When V4O3F9 in No. 1 is calculated with DFT-HSE06, the largest absolute integrated magnetization in any V atomic sphere is 1.44 Bohr magnetons and the largest absolute integrated magnetization in any O atomic sphere is 0.18 Bohr magnetons.
We ran r2SCAN+U on YBiCr2O6 in No. 146 and found that its computed energy gap of the non-polar reference is 2.37 eV.
When AgSbS in No. 12 (at 1.5 gigapascals) is calculated with DFT-r2SCAN (remark: doubtful: the gap is so narrow that the bands may be crossed or inverted), the computed direct band gap is 0.322 eV.
When Ge2BrCl3 in No. 12 is calculated with DFT-HSE06, the computed band gap is 3.43 eV.
We ran r2SCAN+D3(BJ) on a (0 0 1) slab of CuZn2P2O8 in No. 2 (12.3 Å thick film) and found that its surface energy is 0.56 J/m^2.
When skutterudite IrAs3 is calculated with r2SCAN shifted to the HSE06 gap, the long-wavelength refractive index is 3.88, the electronic contribution to the dielectric constant is 15.1, the refractive index at 589 nm is 4.36, the lowest photon energy with direct absorption coefficient α_dir ≥ 1 μm⁻¹ is 0.87 eV, the computed absorption onset relative to the band gap is 0.12 eV and the lowest photon energy with direct absorption coefficient α_dir ≥ 10 μm⁻¹ is 2.28 eV.
When p-type transport in LiNbO2 in No. 160 is calculated with HSE06+SOC, the peak relaxation-time-normalized power factor at room temperature is 3.7 ×10¹⁰ W/(m K² s), the peak relaxation-time-normalized power factor at 600 K is 11 ×10¹⁰ W/(m K² s) and the peak relaxation-time-normalized power factor at 900 K is 27 ×10¹⁰ W/(m K² s).
When Sr5Rh2Ag in I4/mcm is calculated with DFT-r2SCAN, the ε_1 at 633 nm is -2.1 and the imaginary part of the dielectric function at 633 nm is 15.
When Sr4Cu2Al3 in C2/m is calculated with DFT-r2SCAN, the Fermi-level DOS projected onto Sr 4d orbitals (per eV per Sr atom) is 0.66, the Fermi-level DOS projected onto Cu 3d orbitals (per eV per Cu atom) is 0.10 and the Fermi-level DOS projected onto Al 3p orbitals (per eV per Al atom) is 0.50.
We ran OFR2 on LaFeIrSi2 in No. 22 (ordered, space group F222) (remark: doubtful: it includes the strain energy of another functional's geometry) and found that its ΔE vs. I-4m2 order is -5.594 meV per atom.
When C8HN4O2Rb in No. 14 is calculated with DFT-HSE06, the computed smallest direct gap is 2.38 eV and the computed band gap in the presence of spin-orbit coupling is 2.21 eV.
When BaMg2AgAu in I4mm is calculated with DFT-r2SCAN, the formation enthalpy is -0.43 eV/atom.
When ScLaAl2Si2 in P-3m1 is calculated with WC, the DOS within ~0.2 eV of E_F is 0.316 states/eV per atom.
We ran r2SCAN+U on V(PO4)F in No. 2 and found that its opposite-spin valence band edge below the VBM is 0.90 eV and its E_CBM(opposite spin) − E_CBM is 0.88 eV.
When Cu3PTe4 in No. 31 is calculated with r2SCAN+rVV10, the calculated density is 6.05 g/cm^3, the decomposition energy (negative if stable) is 61 meV per atom and the atomisation energy per atom is 3.26 eV/atom.
When Na3Gd(CO3)3 in No. 40 (for T = 300 K) is calculated with DFT-r2SCAN, the median group velocity of heat-carrying phonons is 2.7 km s⁻¹.